Computed values

| compound | space group | method | remark | result |
|---|---|---|---|---|
| chromium antimony triselenide (CrSbSe3) | Pnma | r2SCAN+rVV10 | - | average chromium spin moment with its induced spin polarisation included 3 μ_B |
| FeNb2Pt | P4/mmm | DFT-r2SCAN | - | average iron spin moment with its induced spin polarisation included 1.42 μ_B |
| Co3Se8 | R-3 | DFT-r2SCAN | - | average cobalt spin moment with its induced spin polarisation included 0.33 μ_B |
| V4Cr2Ga | R-3m | DFT-r2SCAN | The state that began with all its spins parallel has lost its moments, and lies 31 meV per spin above this order in r2SCAN, which is far less than parallel spins do in the model. So its spins don't follow the model, and none of these values can be relied on | average chromium spin moment with its induced spin polarisation included 2.41 μ_B |
| Cu2Pt3Rh | P4/mmm | DFT-r2SCAN | - | average rhodium spin moment with its induced spin polarisation included 0.97 μ_B |
| O3VY | P63cm | r2SCAN+U | - | average vanadium spin moment with its induced spin polarisation included 2 μ_B |
| MgO5V2 | Cmcm | r2SCAN+U | - | average vanadium spin moment with its induced spin polarisation included 1 μ_B |
| BaF8Sr2V | P2/m | r2SCAN+U | - | average vanadium spin moment with its induced spin polarisation included 3 μ_B |
| RbIrTeO6 | P312 | DFT-r2SCAN | - | average iridium spin moment with its induced spin polarisation included 2 μ_B |
| MnPV | Pnma | DFT-r2SCAN | - | average manganese spin moment with its induced spin polarisation included 2 μ_B |
| O6RhRuSr | P312 | DFT-r2SCAN | - | average rhodium spin moment with its induced spin polarisation included 0.96 μ_B; average ruthenium spin moment with its induced spin polarisation included 1.93 μ_B |
| F6ReSr | Fm-3m | DFT-r2SCAN | - | average rhenium spin moment with its induced spin polarisation included 3 μ_B |